Calculated properties

| Crystal | Symmetry | Functional | Result |
|---|---|---|---|
| Fr2KYBr6 | Fm-3m | r2SCAN+rVV10 | formation energy relative to the convex hull 4 meV/atom; crystallographic density D$_x$ 4.41 g/cm³; spin-orbit-corrected formation energy per atom -2.096 eV per atom |
| I$_6$PuSr | C2/c | r2SCAN+rVV10 | formation energy relative to the convex hull 38 meV/atom; cohesive energy E$_c$ 3.19 eV per atom; crystallographic density D$_x$ 5.01 g/cm³; spin-orbit-corrected formation energy per atom -1.399 eV per atom |